Calculations on B2GeTe (No. 122) (temperature: 300, mass of: B, mass: 28.0) with Boltzmann equation in the hybrid HSE06, with B's mass set to 28 yield a direction-averaged lattice thermal conductivity κ_lat at 300 K from the HSE06 phonon BTE with one element's atomic mass altered of 67.51 W m-1 K-1, a phonon thermal conductivity κph in the best heat-conducting direction at 300 K from HSE06 Boltzmann transport, with the mass of one atomic species altered of 68.24 W m-1 K-1, a smallest eigenvalue of κ_lat (HSE06, phonon BTE, T = 300 K, one element's mass altered) of 66.06 W m-1 K-1, a lattice thermal conductivity anisotropy ratio κ_max/κ_min at 300 K (BTE, HSE06, one element's mass changed) of 1.03, an average κL without isotope scattering at 300 K (HSE06 BTE, one element's mass modified) of 80.34 W m-1 K-1 and a mean frequency-normalised phonon broadening at 300 K from HSE06 Boltzmann transport with one element's atomic mass artificially changed of 0.24 %.